At the r2SCAN meta-GGA level, Y3Pd5 (P-62m) shows a mean interband ε″ (800–2500 nm) of 34.
According to r2SCAN meta-GGA, paraelectric CsH2PO4 has a H–O nearest-neighbor distance of 1.00 angstrom, a P–O nearest-neighbor distance of 1.50 angstrom and a Cs–O nearest-neighbor distance of 3.14 angstrom.
According to r2SCAN meta-GGA, Mo3Al2Ge4 (C2) has a single-crystal elastic constant C46 of -2.3 GPa.
At the r2SCAN meta-GGA level, RuRh2Pt (I-4m2) (+0.5% uniaxial strain along [001]) shows an a-axis lattice constant of 3.810 angstrom, a c lattice constant of 7.741 angstrom, a calculated density of 14.84 g cm⁻³, an average nearest-neighbour interatomic distance of 2.694 angstrom, a shortest Rh–neighbor distance in the first coordination shell of 2.694 angstrom and a maximum first-shell Rh–neighbour separation r_max of 2.716 angstrom.